Calculated properties

r²SCAN run on Tm3ScNi8Sn4 [P-6m2] finished: conventional cell volume = 266.1 Å³, number of atoms in the cell = 16, volume per atom = 16.63 Å³
GGA-PBE run on Zr3Hf3C2N4 [Amm2] finished: conventional cell volume = 292.9 Å³, number of formula units Z = 2
PBE+D3(BJ) run on KYBiTaO6 [P4mm] finished: volume of the unit cell (Z = 1) = 150.3 Å³, volume per atom = 15.03 Å³
GFN1-xTB (tight binding) run on W12NbTa [Cmmm] finished: conventional cell volume = 473.1 Å³, number of atoms in the cell = 28, volume per atom = 16.90 Å³
r2SCAN+D3(BJ) run on Sb2Se2BrCl [Pm] finished: unit cell volume = 174.6 Å³, number of formula units Z = 1
GGA-PBEsol run on NiCo3Ti8 [C2/m] (remark: doubtful: it relaxed to a cell whose proportions differ from the given one's by over 8%) finished: conventional cell volume = 331.8 Å³, number of formula units Z = 2
SOGGA11 run on In2Ga3As4Sb [Imm2] finished: volume of the unit cell = 527.4 Å³, number of formula units Z = 2
r²SCAN run on Gd8Pb3O8 [C2/m] finished: volume of the conventional unit cell (38 atoms) = 758.5 Å³
r²SCAN run on magnesium thioaluminate [I-4] finished: cell volume (Z = 2) = 310.1 Å³, volume per atom = 22.15 Å³
PET-MAD-S 1.6 (machine-learned potential) run on K2AuGaF6 [C2/m] finished: unit cell volume = 363.7 Å³, number of atoms in the cell = 20
r²SCAN run on NaLi2Sb [Fm-3m] finished: cell volume V (16 atoms) = 315.4 Å³
r²SCAN run on CaGe2O5 [Cmce] finished: unit cell volume (Z = 8) = 698.9 Å³, volume per atom = 10.92 Å³
r2SCAN+rVV10 run on HgCd3S4 [C2/m] finished: volume of the unit cell = 377.4 Å³, number of formula units Z = 2, volume per atom = 23.59 Å³
r2SCAN+rVV10 run on Ta6Sr4O19 [I23] finished: unit cell volume (Z = 2) = 827.1 Å³
HISS run on Cr4MnCaSe8 [F-43m] finished: unit cell volume (56 atoms) = 1289 Å³
HSE run on ZrHfB4 [Pmmm] finished: unit cell volume = 60.06 Å³, number of formula units Z = 1
r2SCAN+rVV10 run on BiCs2SbSe4 [P2_1] finished: cell volume V = 573.4 Å³, number of formula units Z = 2, volume per atom = 35.84 Å³
GGA-PBEsol run on MgSnTe2 [R-3m] finished: volume of the conventional unit cell (hexagonal axes, 12 atoms) = 344.6 Å³
PET-OMAD-S (machine-learned potential) run on CuGeSe2 [R-3m] finished: unit-cell volume (hexagonal axes, 24 atoms) = 440.9 Å³
PET-OMat-S (machine-learned potential) run on Nb2CaBaO6 [P4/mmm] finished: unit-cell volume = 137.8 Å³, number of formula units Z = 1
r²SCAN run on CrN2 [P63/mmc] finished: conventional cell volume = 46.74 Å³, number of formula units Z = 2
N12 run on In3SeS [P2/m] finished: unit-cell volume (Z = 2) = 255.4 Å³, volume per atom = 25.54 Å³
vdW-DF3-opt1 run on Al8Ga4PtCoLa2 [I4/mmm] finished: unit-cell volume = 585.6 Å³, number of formula units Z = 2, volume per atom = 18.30 Å³
GGA-PBEsol run on CaH4S2Br2 [C2/m] finished: volume of the conventional unit cell = 373.6 Å³, number of atoms in the cell = 18, volume per atom = 20.76 Å³